DFT (r2SCAN) predicts that CuGa5S8 in C2 has an electron DOS mass mde of 0.26 m₀, an electron effective density of states (Nc) at 300 K of 3.4e+18 cm^-3, an energy offset of the second conduction band from the first of 0.72 eV, a hole effective mass mh* of 1.5 m₀, a hole DOS mass mdh of 3.0 m₀ and an effective density of states at the valence band edge at 300 K of 1.3e+20 cm^-3.
r²SCAN+rVV10 gives C19H16FN3O in P-1 an electron DOS mass mde of 11 m₀, an electron effective density of states (Nc) at 300 K of 9.7e+20 cm^-3, an energy offset of the second conduction band from the first of 0.00 eV, a hole DOS mass mdh of 15 m₀, an effective density of states at the valence band edge at 300 K of 1.5e+21 cm^-3 and a splitting of the top two valence bands of 0.05 eV.
r²SCAN+rVV10 predicts that CsBCl3 in Pnnm has an electron DOS mass mde of 2.2 m₀, an electron effective density of states (Nc) at 300 K of 8e+19 cm^-3, an energy offset of the second conduction band from the first of 0.00 eV, a hole effective mass mh* of 6.5 m₀, a hole DOS mass mdh of 12 m₀ and an effective density of states at the valence band edge at 300 K of 9.9e+20 cm^-3.
r²SCAN+rVV10 predicts that FrKAt2 in R-3m has an electron DOS mass mde of 0.27 m₀, an electron effective density of states (Nc) at 300 K of 3.6e+18 cm^-3, an energy offset of the second conduction band from the first of 1.91 eV, a hole effective mass mh* of 2.3 m₀, a hole DOS mass mdh of 3.0 m₀ and an effective density of states at the valence band edge at 300 K of 1.3e+20 cm^-3.
DFT (r2SCAN) predicts that InZrF5 in P21/c has an electron DOS mass mde of 5.5 m₀, an electron effective density of states (Nc) at 300 K of 3.2e+20 cm^-3, an energy offset of the second conduction band from the first of 0.05 eV, a hole effective mass mh* of 5.6 m₀, a hole DOS mass mdh of 13 m₀ and an effective density of states at the valence band edge at 300 K of 1.1e+21 cm^-3.
r²SCAN+rVV10 predicts that CsDySnBr6 in P312 has an electron DOS mass mde of 2.0 m₀, an electron effective density of states (Nc) at 300 K of 7.2e+19 cm^-3, an energy offset of the second conduction band from the first of 0.21 eV, a hole effective mass mh* of 5.4 m₀, a hole DOS mass mdh of 6.1 m₀ and an effective density of states at the valence band edge at 300 K of 3.8e+20 cm^-3.
r²SCAN+U predicts that NaCaCeBr6 in P-31c has an electron DOS mass mde of 35 m₀, an electron effective density of states (Nc) at 300 K of 5.3e+21 cm^-3, an energy separation to the next conduction band of the same spin of 0.00 eV, an energy distance to the bottom of the conduction band of opposite spin of 0.83 eV, a hole DOS mass mdh of 25 m₀ and an effective density of states at the valence band edge at 300 K of 3.1e+21 cm^-3.
DFT (r2SCAN) predicts that Cm2S3 in Pnma has an electron DOS mass mde of 0.48 m₀, an electron effective density of states (Nc) at 300 K of 8.3e+18 cm^-3, an energy separation to the next conduction band of the same spin of 0.91 eV, a hole effective mass mh* of 0.95 m₀, a hole DOS mass mdh of 1.0 m₀ and an effective density of states at the valence band edge at 300 K of 2.5e+19 cm^-3.
DFT (r2SCAN) gives BaIn2O4 in P21/c an electron DOS mass mde of 0.29 m₀, an electron effective density of states (Nc) at 300 K of 3.9e+18 cm^-3, an energy offset of the second conduction band from the first of 1.14 eV, a hole effective mass mh* of 2.1 m₀, a hole DOS mass mdh of 5.4 m₀ and an effective density of states at the valence band edge at 300 K of 3.2e+20 cm^-3.
r²SCAN+U predicts that K2Fe(PO4)2 in P-3 has an electron DOS mass mde of 10 m₀, an electron effective density of states (Nc) at 300 K of 8e+20 cm^-3, an energy separation to the next conduction band of the same spin of 2.49 eV, a hole effective mass mh* of 26 m₀, a hole DOS mass mdh of 13 m₀ and an effective density of states at the valence band edge at 300 K of 1.2e+21 cm^-3.
r²SCAN+rVV10 predicts that wurtzite copper(I) iodide in P63mc has an electron DOS mass mde of 0.18 m₀, an electron effective density of states (Nc) at 300 K of 2e+18 cm^-3, an energy offset of the second conduction band from the first of 0.66 eV, a hole effective mass mh* of 1.1 m₀, a hole DOS mass mdh of 1.7 m₀ and an effective density of states at the valence band edge at 300 K of 5.6e+19 cm^-3. In experiments on CuI (γ, F-43m), the hole mass is 1.4 m_e.
r²SCAN+rVV10 predicts that BaPt2Se3 in P41212 has an electron DOS mass mde of 3.9 m₀, an electron effective density of states (Nc) at 300 K of 1.9e+20 cm^-3, an energy offset of the second conduction band from the first of 0.00 eV, a hole effective mass mh* of 2.6 m₀, a hole DOS mass mdh of 2.6 m₀ and an effective density of states at the valence band edge at 300 K of 1e+20 cm^-3.
DFT (r2SCAN) predicts that La2Ag2O2SeS in P4mm has an electron DOS mass mde of 0.35 m₀, an electron effective density of states (Nc) at 300 K of 5.1e+18 cm^-3, an energy offset of the second conduction band from the first of 1.17 eV, a hole effective mass mh* of 0.78 m₀, a hole DOS mass mdh of 1.6 m₀ and an effective density of states at the valence band edge at 300 K of 5.2e+19 cm^-3.
r²SCAN+U gives CsBaUO4 in I4mm an electron DOS mass mde of 3.9 m₀, an electron effective density of states (Nc) at 300 K of 1.9e+20 cm^-3, an energy separation to the next conduction band of the same spin of 0.00 eV, a hole DOS mass mdh of 32 m₀, an effective density of states at the valence band edge at 300 K of 4.6e+21 cm^-3 and a splitting between the top valence band and the next same-spin band of 1.07 eV.
r²SCAN+rVV10 predicts that NaTmMgCl6 in P-31c has an electron DOS mass mde of 7.8 m₀, an electron effective density of states (Nc) at 300 K of 5.4e+20 cm^-3, an energy offset of the second conduction band from the first of 0.00 eV, a hole effective mass mh* of 3.1 m₀, a hole DOS mass mdh of 7.4 m₀ and an effective density of states at the valence band edge at 300 K of 5.1e+20 cm^-3.
r²SCAN+rVV10 predicts that TlCdAsBr6 in P312 has an electron DOS mass mde of 3.1 m₀, an electron effective density of states (Nc) at 300 K of 1.3e+20 cm^-3, an energy offset of the second conduction band from the first of 0.04 eV, a hole effective mass mh* of 1.7 m₀, a hole DOS mass mdh of 1.7 m₀ and an effective density of states at the valence band edge at 300 K of 5.4e+19 cm^-3.
DFT (r2SCAN) predicts that K3AcSb2O6 in P-3m1 has an electron DOS mass mde of 1.4 m₀, an electron effective density of states (Nc) at 300 K of 4e+19 cm^-3, an energy offset of the second conduction band from the first of 1.03 eV, a hole effective mass mh* of 2.0 m₀, a hole DOS mass mdh of 5.5 m₀ and an effective density of states at the valence band edge at 300 K of 3.2e+20 cm^-3.
r²SCAN+U predicts that Fe5O7F3 in Pmn21 has an electron DOS mass mde of 4.3 m₀, an electron effective density of states (Nc) at 300 K of 2.2e+20 cm^-3, an energy separation to the next conduction band of the same spin of 0.29 eV, a hole effective mass mh* of 2.6 m₀, a hole DOS mass mdh of 3.6 m₀ and an effective density of states at the valence band edge at 300 K of 1.7e+20 cm^-3.
DFT (r2SCAN) predicts that NaTi2O2(AsO4) in C2/c has an electron DOS mass mde of 9.8 m₀, an electron effective density of states (Nc) at 300 K of 7.7e+20 cm^-3, an energy offset of the second conduction band from the first of 0.08 eV, a hole effective mass mh* of 2.6 m₀, a hole DOS mass mdh of 2.7 m₀ and an effective density of states at the valence band edge at 300 K of 1.1e+20 cm^-3.
r²SCAN+rVV10 gives RbAuBrCl2 in C2/m an electron DOS mass mde of 1.4 m₀, an electron effective density of states (Nc) at 300 K of 4e+19 cm^-3, an energy offset of the second conduction band from the first of 3.23 eV, a hole effective mass mh* of 0.52 m₀, a hole DOS mass mdh of 1.2 m₀ and an effective density of states at the valence band edge at 300 K of 3.2e+19 cm^-3.
r²SCAN+U predicts that PbVF5 in I4/m has an electron DOS mass mde of 9.3 m₀, an electron effective density of states (Nc) at 300 K of 7.1e+20 cm^-3, an energy separation to the next conduction band of the same spin of 0.00 eV, an energy distance to the bottom of the conduction band of opposite spin of 0.64 eV, a hole DOS mass mdh of 20 m₀ and an effective density of states at the valence band edge at 300 K of 2.3e+21 cm^-3.
r²SCAN+rVV10 gives C2H6N2S in P-1 an electron DOS mass mde of 3.8 m₀, an electron effective density of states (Nc) at 300 K of 1.8e+20 cm^-3, an energy offset of the second conduction band from the first of 0.08 eV, a hole effective mass mh* of 4.0 m₀, a hole DOS mass mdh of 5.5 m₀ and an effective density of states at the valence band edge at 300 K of 3.2e+20 cm^-3.
DFT (r2SCAN) predicts that K2Na2NpO4 in C2/m has an electron DOS mass mde of 0.81 m₀, an electron effective density of states (Nc) at 300 K of 1.8e+19 cm^-3, an energy separation to the next conduction band of the same spin of 1.15 eV, a hole DOS mass mdh of 24 m₀, an effective density of states at the valence band edge at 300 K of 3e+21 cm^-3 and a splitting between the top valence band and the next same-spin band of 0.07 eV.
DFT (r2SCAN) predicts that Pr4(SeO3)2(SeO4)F6 in C2/c has an electron DOS mass mde of 3.4 m₀, an electron effective density of states (Nc) at 300 K of 1.6e+20 cm^-3, an energy offset of the second conduction band from the first of 0.31 eV, a hole effective mass mh* of 4.7 m₀, a hole DOS mass mdh of 5.3 m₀ and an effective density of states at the valence band edge at 300 K of 3e+20 cm^-3.
DFT (r2SCAN) gives BaCa2F7 in C2/m an electron DOS mass mde of 15 m₀, an electron effective density of states (Nc) at 300 K of 1.4e+21 cm^-3, a hole effective mass mh* of 3.7 m₀, a hole DOS mass mdh of 4.3 m₀, an effective density of states at the valence band edge at 300 K of 2.2e+20 cm^-3 and a splitting between the top valence band and the next same-spin band of 0.05 eV.
r²SCAN+rVV10 predicts that NpOCl in R-3m has an electron DOS mass mde of 3.6 m₀, an electron effective density of states (Nc) at 300 K of 1.7e+20 cm^-3, an energy separation to the next conduction band of the same spin of 0.29 eV, a hole effective mass mh* of 10 m₀, a hole DOS mass mdh of 9.3 m₀ and an effective density of states at the valence band edge at 300 K of 7.2e+20 cm^-3.
DFT (r2SCAN) gives NaBaP3O9 in P212121 an electron DOS mass mde of 0.52 m₀, an electron effective density of states (Nc) at 300 K of 9.3e+18 cm^-3, an energy offset of the second conduction band from the first of 0.81 eV, a hole DOS mass mdh of 30 m₀, an effective density of states at the valence band edge at 300 K of 4.1e+21 cm^-3 and a splitting of the top two valence bands of 0.00 eV.
DFT (r2SCAN) gives K2TlCd2F7 in I4/mmm an electron DOS mass mde of 0.67 m₀, an electron effective density of states (Nc) at 300 K of 1.4e+19 cm^-3, an energy offset of the second conduction band from the first of 0.75 eV, a hole effective mass mh* of 2.2 m₀, a hole DOS mass mdh of 10 m₀ and an effective density of states at the valence band edge at 300 K of 7.9e+20 cm^-3.
DFT (r2SCAN) predicts that HgAlF5 in Immm has an electron DOS mass mde of 0.61 m₀, an electron effective density of states (Nc) at 300 K of 1.2e+19 cm^-3, a hole effective mass mh* of 6.0 m₀, a hole DOS mass mdh of 8.8 m₀, an effective density of states at the valence band edge at 300 K of 6.6e+20 cm^-3 and a splitting of the top two valence bands of 0.41 eV.
r²SCAN+rVV10 predicts that C10H12N2O7 in P1 has an electron DOS mass mde of 5.2 m₀, an electron effective density of states (Nc) at 300 K of 3e+20 cm^-3, an energy offset of the second conduction band from the first of 0.92 eV, a hole effective mass mh* of 6.0 m₀, a hole DOS mass mdh of 7.7 m₀ and an effective density of states at the valence band edge at 300 K of 5.3e+20 cm^-3.
r²SCAN+rVV10 predicts that Tl3Sm2DyS6 in C2/m has an electron DOS mass mde of 3.9 m₀, an electron effective density of states (Nc) at 300 K of 1.9e+20 cm^-3, an energy offset of the second conduction band from the first of 0.04 eV, a hole effective mass mh* of 0.36 m₀, a hole DOS mass mdh of 0.39 m₀ and an effective density of states at the valence band edge at 300 K of 6e+18 cm^-3.
r²SCAN+U gives titanium trifluoride in Cmmm an electron DOS mass mde of 3.0 m₀, an electron effective density of states (Nc) at 300 K of 1.3e+20 cm^-3, an energy separation to the next conduction band of the same spin of 0.02 eV, a hole effective mass mh* of 11 m₀, a hole DOS mass mdh of 10 m₀ and an effective density of states at the valence band edge at 300 K of 8.1e+20 cm^-3.